Calculated properties

Within a learned potential, harmonic, on a structure that the potential relaxed and DFT didn't, Cs₂SnCl₄ in #62 is found to have a lowest optical phonon at Γ (negative if imaginary) by a learned potential of -47 cm⁻¹, a highest phonon at Γ without the LO shift by a learned potential of 267 cm⁻¹, a lowest phonon among the waves that double the cell (negative if imaginary) by a learned potential of -47 cm⁻¹, a most imaginary phonon (negative, or 0 if there is none) by a learned potential of -47 cm⁻¹ and a top of the phonon spectrum by a learned potential of 267 cm⁻¹. titanium orthosilicate in #63 was studied in a learned potential, harmonic, on a structure that the potential relaxed and DFT didn't, where its lowest optical phonon at Γ (negative if imaginary) by a learned potential equals 52 cm⁻¹, its highest phonon at Γ without the LO shift by a learned potential equals 1030 cm⁻¹, its lowest phonon among the waves that double the cell (negative if imaginary) by a learned potential equals 3 cm⁻¹, its most imaginary phonon (negative, or 0 if there is none) by a learned potential equals 0 cm⁻¹, its top of the phonon spectrum by a learned potential equals 1174 cm⁻¹ and its mean phonon frequency by a learned potential equals 489 cm⁻¹. CaAgCuCl4 in Pnma was studied in PET-MAD, harmonic, on a structure that the potential relaxed and DFT didn't, where its lowest optical phonon at Γ (negative if imaginary) by a learned potential equals 18 cm⁻¹, its highest phonon at Γ without the LO shift by a learned potential equals 285 cm⁻¹, its lowest phonon among the waves that double the cell (negative if imaginary) by a learned potential equals 15 cm⁻¹, its most imaginary phonon (negative, or 0 if there is none) by a learned potential equals 0 cm⁻¹, its top of the phonon spectrum by a learned potential equals 285 cm⁻¹ and its mean phonon frequency by a learned potential equals 134 cm⁻¹. Within PET-OMat, harmonic, on a structure that the potential relaxed and DFT didn't, Ag₄RuO₅ in #2 is found to have a lowest optical phonon at Γ (negative if imaginary) by a learned potential of 40 cm⁻¹, a highest phonon at Γ without the LO shift by a learned potential of 636 cm⁻¹, a lowest phonon among the waves that double the cell (negative if imaginary) by a learned potential of 21 cm⁻¹, a most imaginary phonon (negative, or 0 if there is none) by a learned potential of 0 cm⁻¹, a top of the phonon spectrum by a learned potential of 641 cm⁻¹ and a mean phonon frequency by a learned potential of 248 cm⁻¹.